Simulation summary

MoAg2TlCl8 (No. 2) was studied in r2SCAN+U+rVV10, where its electron mass within layers equals 2.3 m_e, its electron density of states mass equals 1.9 m_e, its effective density of conduction states at 300 K equals 6.3e+19 per cm³, its distance to the next conduction band of its spin equals 0.29 eV, its hole mass equals 8.9 m_e and its hole mass within layers equals 6.5 m_e.
Within r2SCAN+D4, Bi2Ge3Se6 (R3m) is found to have a volume of 25.9 Å³/atom.
Within DFT-r2SCAN, MoW2Nb8 (No. 12) is found to have a reflectance (450 nm) of 57 %, a reflectance (550 nm) of 58 %, a reflectance (633 nm) of 60 % and a reflectance (650 nm) of 61 %.
Within DFT-HSE06, Nb4Sr2Li2O13 (No. 139) is found to have a theoretical band gap of 2.91 eV.
Within DFT-r2SCAN, VMnB4 (P6/mmm) is found to have a magnetisation of 0.55 T and a spin polarisation at Fermi level of -45 %.
HgAg2CeCl8 (No. 10) was studied in r2SCAN+rVV10, where its volume equals 26.0 Å³/atom.
Sn2Co3Y (No. 191) was studied in DFT-r2SCAN, where its theoretical band gap equals 0.00 eV.
Within r2SCAN+rVV10, SiTeS (No. 14) (for T = 600 K) is found to have a frequency below which heat is carried (50%) of 29 cm-1 and a frequency below which heat is carried (90%) of 346 cm-1.
RuTaN2 (No. 25) was studied in DFT-r2SCAN, where its density equals 11.62 g/cm³, its mean distance to the nearest neighbour equals 2.124 Å, its lattice constant a equals 2.830 Å, its lattice constant b equals 2.897 Å, its lattice constant c equals 5.405 Å and its mean distance from the Ru site to its 6 nearest neighbours equals 2.307 Å.
Within DFT-r2SCAN, HgAg2GeTe4 (No. 82) is found to have an energy of the cheapest swap of two unlike atoms of 0.14 eV.
N on O's site in GaAl3O6 (R-3) (site 18f at 0.01 0.71 0.37, in the growth that favours it most) was studied in r2SCAN with HSE06 band edges (remark: further charges may be stable), where its formation energy with Fermi level in mid gap equals 2.41 eV.
Ni2CeSi2 (No. 139) was studied in DFT-r2SCAN, where its wavelength (dip in reflectance) equals 460 nm and its reflectance (dip in reflectance) equals 34 %.
Within DFT-r2SCAN, 99Ru Mössbauer spectroscopy of GaIrRuSc (No. 47) is found to have an isomer shift against Ru metal (Ru) of -0.47 mm/s, a quadrupole coupling (Ru) of 0.27 mm/s, a field gradient Vzz (Ru) of 3.54 ×10²¹ V/m² and a field gradient's asymmetry (Ru) of 0.86.
Y4CAs (C2/c) was studied in r2SCAN+rVV10, where its energy above hull equals 94 meV/atom, its cohesive energy equals 5.42 eV/atom and its density equals 4.78 g/cm³.
Within SevenNet-0+D3(BJ) (machine-learned potential), MgCa4SrS6 (No. 12) is found to have a formation energy of -2.17 eV/atom.
Within r2SCAN+rVV10, Dy(IO3)3·2H2O (No. 2) is found to have an elastic constant (C11) of 99.1 GPa, an elastic constant (C12) of 18.1 GPa, an elastic constant (C13) of 22.5 GPa, an elastic constant (C22) of 44.7 GPa, an elastic constant (C23) of 11.9 GPa and an elastic constant (C33) of 73.4 GPa.
Within DFT-r2SCAN, InNb4B2As (No. 187) is found to have a field gradient's asymmetry (As) of 0.00, a quadrupole coupling size (As) of 26.7 MHz and a highest NQR line (As) of 13.3 MHz.
PdHoAs (No. 62) was studied in DFT-r2SCAN, where its bulk modulus equals 119 GPa.
Ir2O3 (R-3c) was studied in DFT-HSE06, where its formation energy equals -0.45 eV/atom.
AgPdN2 (No. 194) was studied in MACE-MPA-0 (machine-learned potential), where its lowest optical phonon at the zone centre (negative if imaginary) equals 46.09 cm⁻¹.
Within DFT-r2SCAN, IrCdAgH6 (No. 216) (fixed NaCdIrH6 cell) is found to have a lowest optical phonon at the zone centre (negative if imaginary) of -352.4 cm⁻¹.
Within DFT-PBEsol, a neutral Ta-site vacancy in Al2Ir3Ta (No. 123) (cell size N_atoms = 24) is found to have a density of states within about 0.4 eV of the Fermi level of 0.399 states/eV per atom.
PdK4P2S8 (No. 2) was studied in r2SCAN + SOC, where its undoped conductivity over relaxation time (900 K) equals 4.6e-05 ×10¹⁸ per Ω m s.
SnCaBa (No. 62) was studied in r2SCAN shifted to the HSE06 gap, where its refractive index at long wavelengths equals 3.74, its electronic permittivity equals 14.0, its refractive index at 589 nm equals 3.55, its birefringence at long wavelengths equals 0.134, its birefringence at 589 nm equals 0.453 and its onset of direct absorption at 1 per μm equals 0.70 eV.